Simulation summary

crystal  symmetry  theory  result
SrCrO4  I41/a  DFT-HSE06  conventional cell volume 334.5 Å³; number of atoms in the cell 24; volume per atom 13.94 Å³
Zn$_2$TiMnO$_6$  #123  SevenNet-l3i5 (machine-learned potential)  conventional cell volume (Z = 1) 110.5 Å³
CsPdBr$_3$  #72  r2SCAN+rVV10  conventional cell volume 1361 Å³; number of formula units Z 8; volume per atom 34.02 Å³
SnSiC2  P-4m2  DFT-r2SCAN  conventional cell volume 51.78 Å³; number of formula units Z 1; volume per atom 12.95 Å³
magnesium germanium nitride  #160  DFT-PBEsol  conventional cell volume (hexagonal axes, 12 atoms) 143.6 Å³; volume per atom 11.97 Å³
germanium carbide  #187  r2SCAN+D3(BJ)  conventional cell volume (Z = 4) 96.09 Å³
AlB  P2/m  DFT-r2SCAN  conventional cell volume 867.2 Å³; number of atoms in the cell 80
Li$_2$ScInTe$_4$  #43  DFT-HSE06  conventional cell volume 1679 Å³; number of formula units Z 8
CaCdHf$_2$O$_6$  #26  DFT-r2SCAN  conventional cell volume 251.0 Å³; number of atoms in the cell 20
Rb$_2$Al$_2$Sb$_3$  #61  r2SCAN+rVV10  conventional cell volume 1907 Å³; number of atoms in the cell 56
AgIn5Te8  F-43m  r2SCAN+rVV10  conventional cell volume (Z = 4) 1828 Å³
FeRh$_2$Zn  #139  DFT-r2SCAN  conventional cell volume (Z = 4) 212.6 Å³; volume per atom 13.29 Å³
TiW2MoSi8  Cmmm  HISS  conventional cell volume 318.2 Å³; number of formula units Z 2; volume per atom 13.26 Å³
Nb$_3$ZrO$_8$  #25  MACE-MPA-0 (machine-learned potential)  conventional cell volume (Z = 1) 134.5 Å³
L12 TiPd$_3$  -  PET-OMat-S (machine-learned potential)  conventional cell volume 60.36 Å³; number of formula units Z 1; volume per atom 15.09 Å³
cubic perovskite barium metatitanate  -  DFT-PBEsol  conventional cell volume (5 atoms) 62.98 Å³; volume per atom 12.60 Å³